According to PBE+D3(BJ), a sheet of 1T-VTe2 (P-3m1) (2 layers) has a cleavage energy of 0.66 J m⁻².